Calculated properties

Crystal & Space group & Theory & Electron occupation of the 5p subshell per iodine atom & Occupied I 5p band center relative to the valence band maximum [eV] \\
\hline
C7H7IO3 & P21/c & r2SCAN+rVV10 & 5.0 & -0.84 \\